r2SCAN meta-GGA predicts that rutile FeF₂ (space group P4₂/mnm, no. 136) has a unit-cell volume (Z = 2) of 71.94 Å³.
DFT (PBEsol) predicts that WMoIrCo (space group Pmmm) has a unit cell volume of 54.71 Å³ and a number of formula units Z of 1.
r²SCAN-L gives alpha-BeO a cell volume (4 atoms) of 27.59 Å³.
PET-MAD-S 1.6 (machine-learned potential) gives NaLaTi₂O₆ (space group P4/mmm, no. 123) a conventional cell volume (10 atoms) of 116.5 Å³.